Computed values

r2SCAN+D3(BJ) run on Zr3Zn2In in P4/mmm finished: cell volume (Z = 1) = 114.9 Å³
PET-OMAD-S (machine-learned potential) run on Ca₂LaAg₂Al₇ in No. 166 finished: unit-cell volume (hexagonal axes) = 723.8 Å³, number of atoms in the cell = 36
r2SCAN+D4 run on SbF3 in Pnma finished: volume of the unit cell (Z = 4) = 251.0 Å³, volume per atom = 15.69 Å³
r2SCAN+D3(BJ) run on trigonal Se in P3221 (remark: doubtful: it relaxed to a cell whose proportions differ from the given one's by over 8%) finished: conventional cell volume = 81.03 Å³, number of atoms in the cell = 3